First-principles data

VRhRbCl6 (P312, #149) was studied in r2SCAN+U+rVV10, where its electron effective mass mn* (density of states) equals 13 m_e, its effective DOS Nc (T = 300 K) equals 1.1e+21 per cm³, its ΔE to next CB (same spin) equals 0.01 eV, its E_CBM(opposite spin) − E_CBM equals 0.04 eV, its DOS effective mass m*_DOS (holes) equals 18 m_e and its effective DOS Nv (T = 300 K) equals 2e+21 per cm³.
Ta2Am2O7 (Fd-3m, #227) was studied in DFT-r2SCAN, where its reflectance dip wavelength equals 640 nm and its reflectance R(λ_dip) equals 8 %.
Al2Ag6La (P4/mmm, #123) was studied in DFT-r2SCAN, where its electronic density of states at the Fermi level N(EF) equals 0.39 per eV per atom.
AuPdYLa (Amm2, #38) was studied in DFT-r2SCAN, where its bulk modulus B equals 79 GPa.
Mg2YLa5 (I4/mmm, #139) was studied in DFT-r2SCAN (remark: elastically unstable), where its density equals 5.10 g/cm3.
Within DFT-HSE06, Al4SiGe3P4 (Cm, #8) (+2% equibiaxial strain in (001), other strain components zero) is found to have a calculated direct gap Eg,dir of 1.221 eV.
In2NiCa(130) (Cmcm, #63) (non-spin-polarized) was studied in DFT-r2SCAN, where its work function Φ equals 3.7 eV.
Within r2SCAN+U, V2O3F (Cmcm, #63) (temp. 300 K) is found to have a size of cubic forces relative to harmonic forces in per cent for classical thermal motion of 15, a percentage contribution of four-phonon processes to the scattering of heat-carrying phonons of 4 and a percent of lattice heat conduction due to interband phonon tunneling of 2.